Computed values

At the r²SCAN+rVV10 level, HfO2-ZrO2-Y2O3 glass (molar ratio 55.9:32.4:11.7) (remark: a learned potential made the glass) shows a dielectric constant (electronic part) of 4.33 and a static dielectric constant ε0 of 20.1.
According to r²SCAN+rVV10, Ba3TaAs4 (Pnma) has a minimum Ta–As interatomic distance of 2.41 angstrom and a minimum Ba–As interatomic distance of 3.23 angstrom.
At the r2SCAN level, trigonal Sr3Al2WO9 (P-3m1, trigonal) shows an electronic part of the relative permittivity (εel) of 4.18, a lattice contribution to the static dielectric constant of 18.0, a refractive index of 2.04, a n_max − n_min of 0.003, a reflectance in the transparent region below the gap of 0.118 and a clamped-ion polarisability of 20.9 Å³ per formula unit.
According to r2SCAN, monoclinic MgAl3SiP5 (P21, monoclinic) has a heat of formation of -0.64 eV per atom.
At the HSE06 level, the orthorhombic Cu2SiSeS2 (010) surface (Imm2, orthorhombic) (outermost layer Cu, subsurface S, from the bulk band edges) shows a surface electron affinity (EA) of 3.98 eV.
At the HSE06 level, CdIr2Te4 (Fd-3m) (temperature: 300, grain: 50) shows a largest eigenvalue of the κl tensor at room temperature (HSE06 + BTE) of 12.68 W/m·K, an isotropic average of κl at room temperature in the absence of isotopic disorder (HSE06 Boltzmann transport calculation) of 12.87 W/m·K, a relative contribution of four-phonon processes to the scattering of heat-carrying modes at room temperature, from the Boltzmann transport equation with HSE06 of 4.4 %, a cutoff MFP giving half of the total lattice thermal conductivity at room temperature by the BTE with the HSE06 hybrid functional of 228.2 nm, a κph(300 K) along a from HSE06 Boltzmann transport calculations of 12.68 W/m·K and a lattice thermal conductivity along the b axis at room temperature from the Boltzmann transport equation with HSE06 of 12.68 W/m·K.
According to r2SCAN, NiPtSn2 (P-3m1) has a cell volume per atom of 18.6 A^3/atom.
According to r2SCAN, Li2Ce2Ge3 (Cmcm) has an average net Bader charge per Li atom of 0.84 e, an average net Bader charge per Ce atom of 1.38 e and an average net Bader charge per Ge atom of -1.48 e.
At the r2SCAN level, ZrO2 (Pca21) (at 300 K) shows a frequency ω at which the normalized cumulative κL reaches 50% of 85 cm⁻¹ and a frequency ω at which the normalized cumulative κL reaches 90% of 278 cm⁻¹.
According to r2SCAN, orthorhombic Ba2TaN3 (Cmcm, orthorhombic) has an EFG Vzz (Ba) of -7.28 ×10²¹ V/m², a quadrupole asymmetry parameter for barium of 0.79, an abs(CQ) for Ba of 41.6 MHz, a highest NQR transition frequency for Ba of 22.8 MHz, an EFG Vzz (Ta) of -16.4 ×10²¹ V/m² and a quadrupole asymmetry parameter for tantalum of 0.64.
According to PBEsol, orthorhombic AgCuHgGeSe4 (Ama2, orthorhombic) has a heat of formation of -0.14 eV per atom.
According to r²SCAN+rVV10, rhombohedral Ca4MgTe5 (R-3m, rhombohedral) (at T = 300 K) has an a-axis lattice thermal conductivity of 3.6 W/m·K, a κ_lat (b axis) of 3.6 W/m·K and a lattice part of the thermal conductivity along c of 4.3 W/m·K.